| Formula | Space group | Case | expt. | Theory | Remark | Result |
|---|---|---|---|---|---|---|
| monoclinic Tl3Y2CrS6 | C2/m | - | - | DFT-r2SCAN | - | E_form -1.39 eV per atom |
| NbW on amorphous HfO2 | - | - | - | DFT-r2SCAN | a learned potential made the glass | Φm,vac (separated metal slab) 3.76 eV; unrelaxed Wad 2.85 J/m2 |
| Ni12IrGe3 | P4/mmm | - | - | DFT-r2SCAN | - | modulus of elasticity in shear 90.7 GPa; elastic modulus (E) 239 GPa; Poisson ratio 0.32; calculated density 10.3 g cm⁻³; incompressibility K 217 GPa; universal anisotropy 0.35 |
| rhombohedral Mg2ScCr3S8 | R-3m | - | - | DFT-r2SCAN | - | abs(CQ) for Sc 5.58 MHz; highest nuclear quadrupole resonance frequency of scandium 1.20 MHz; principal component of the electric field gradient at the chromium site 1.25 ×10²¹ V/m²; Cr quadrupolar asymmetry parameter ηQ 0.25; abs(CQ) for Cr 4.53 MHz; highest nuclear quadrupole resonance frequency of chromium 2.29 MHz |
| Ca2GeO4 | Pnma | at 300 K | Ca2GeO4 (cunyite, Pnma): thermal conductivity 0.03 W/(cm K) (298 K, Cr4+-doped laser crystal) | DFT-r2SCAN | - | κL,a 5.1 W m-1 K-1; phonon thermal conductivity along b 8.0 W m-1 K-1; lattice thermal conductivity κl in the c direction 8.1 W m-1 K-1 |
| tetragonal Pd4CuAu3 | I4/mmm | - | - | DFT-r2SCAN | - | average net Bader charge per Pd atom 0.00 e; average net Bader charge per Cu atom 0.37 e; average net Bader charge per Au atom -0.13 e |
| monoclinic V3O5 | P2/c | - | - | r²SCAN+U and PBEsol+U | - | strongest IR peak position 494 cm^-1; band strength A of the most intense IR absorption 1496 km/mol; total IR intensity 8751 km/mol; highest polar longitudinal optical phonon frequency 740 cm^-1 |
| monoclinic Mg3Se2S | Cc | temperature: 300 K | - | r²SCAN+rVV10 | - | third- to second-order force ratio F3/F2 in percent at classical thermal displacements 22; Γ_4ph as a percentage of Γ_total for heat-carrying phonons 10 |
| NbOF3 | P-1 | - | - | r²SCAN+rVV10 | - | intralayer electron effective mass 2.7 mₑ; n-type DOS effective mass 9.0 mₑ; effective density of states in the conduction band at room temperature 6.8e+20 per cm³; energy separation between the two lowest conduction bands 0.43 eV; effective mass (holes) 14 mₑ; in-plane hole mass 9.6 mₑ |
| orthorhombic MgBi2 | Cmcm | - | - | r²SCAN+rVV10 | - | cell volume per atom 28.3 A^3/atom |
| tetragonal Sc2FeCoRu2Sb2 | P-4m2 | - | - | DFT-r2SCAN | - | calculated density 8.79 g cm⁻³; formation energy with respect to competing phases 241 meV/atom; cohesion energy 4.81 eV per atom; density of states at the Fermi energy 0.21 per eV per atom |
| monoclinic NaLaNiWO6 | P2_1/m | (010) facet, terminated by half a plane of O over NaLaNiWO2 | - | r²SCAN+U | - | γ_surf 1.09 J/m2 |
| orthorhombic In2TeS5 | Pnma | (001) facet | - | r²SCAN+rVV10 | perhaps lowered by a distortion | γ_surf 0.38 J/m2 |
| monoclinic Pb3Cd2S3F4 | C2 | (102) facet | - | DFT-r2SCAN | - | VBM depth below vacuum 5.66 eV |
| rhombohedral La3Mg7In2 | R-3m | - | - | DFT-r2SCAN | - | density of states at the Fermi energy 0.83 per eV per atom |
| rhombohedral RbGeCl3 | R-3 | - | - | mBEEF | - | CBM effective mass 0.99 mₑ |
| tetragonal Ba2YAuO6 | P4/mmm | ordering with P4/mmm symmetry, 67% of pairs unlike | - | DFT-HSE06 | doubtful: it includes the strain energy of another functional's geometry | relative energy E_rel (reference: Fm-3m ordering) 112.2 meV/atom |
| cubic Mn4P6N12S | I-43m | temperature: 300 K | - | DFT-r2SCAN | - | phonon thermal conductivity of the isotopically pure crystal 26 W m-1 K-1; volumetric heat capacity at constant volume 2.02 MJ/(m³ K); specific-heat-weighted anharmonic phonon linewidth in percent of frequency 0.74; third- to second-order force ratio F3/F2 in percent at classical thermal displacements 12 |
| LiBaAs | P-6m2 | - | - | r²SCAN+rVV10 | - | hull distance 44 meV/atom; cohesion energy 3.45 eV per atom; calculated density 4.53 g cm⁻³ |
| cubic FeC4PH12Br4 | F-43m | - | - | r²SCAN+rVV10 | - | bulk modulus B 9 GPa |
| Rh4GeSb3 | Pm | - | - | DFT-r2SCAN | - | bulk modulus B 153 GPa |
| hexagonal BaHfSi3O9 | P-6c2 | - | - | DFT-HSE06 | - | calculated band gap 6.48 eV |
| monoclinic PdAs2 | C2/c | temperature: 600 K | - | DFT-r2SCAN | - | phonon frequency below which 50% of the heat is carried for a grain size of 100 nm 70 cm^-1; phonon frequency below which 90% of the heat is carried for a grain size of 100 nm 159 cm^-1 |
| glassy Zn0.5Ge0.26Si0.24O1.5 | - | - | - | r²SCAN+rVV10 | a learned potential made the glass; this method failed its lab check; its conductivities tend to be low | harmonic (Allen-Feldman) thermal conductivity at 100 K 0.398 W m-1 K-1; harmonic (Allen-Feldman) thermal conductivity at 150 K 0.511 W m-1 K-1; harmonic (Allen-Feldman) thermal conductivity at 200 K 0.583 W m-1 K-1; harmonic (Allen-Feldman) thermal conductivity at 250 K 0.631 W m-1 K-1; harmonic (Allen-Feldman) thermal conductivity at 400 K 0.709 W m-1 K-1; harmonic (Allen-Feldman) thermal conductivity at 500 K 0.735 W m-1 K-1 |